Computed values

[MACE-MPA-0 (machine-learned potential)] Ga2BiSbO8 (Immm): cell volume (Z = 2) = 283.1 Å³
[r2SCAN+rVV10] Co3Ni (P-6m2): cell volume (Z = 1) = 42.03 Å³
[PET-MAD-S 1.6+D3(BJ) (machine-learned potential)] GeSe2 (I-42d): cell volume = 323.0 Å³, number of formula units Z = 4
[r2SCAN+rVV10] ScTeI (Pmmn): cell volume = 201.8 Å³, number of formula units Z = 2
[PET-MAD-S 1.6 (machine-learned potential)] In4Al2As3N3 (Cm): cell volume (Z = 2) = 463.0 Å³
[DFT-r2SCAN] V6RuCo (Pm-3): cell volume = 102.8 Å³, number of formula units Z = 1
[MACE-MPA-0 (machine-learned potential)] Au2AlGa3 (Pn-3m): cell volume (12 atoms) = 233.7 Å³
[r2SCAN+rVV10] Ba2AgFeS4 (P21/m): cell volume (16 atoms) = 400.2 Å³
[PET-OMat-S (machine-learned potential)] Nb2B (P-3m1): cell volume (Z = 1) = 44.52 Å³
[DFT-r2SCAN] Tb3Ni4Cd2 (R3m): cell volume (hexagonal axes, 27 atoms) = 507.1 Å³
[MACE-MPA-0 (machine-learned potential)] ZrAgPb (I4/mmm): cell volume (Z = 4) = 270.7 Å³
[GFN1-xTB (tight binding)] BAs (Fmm2): cell volume = 140.7 Å³, number of formula units Z = 4, volume per atom = 17.59 Å³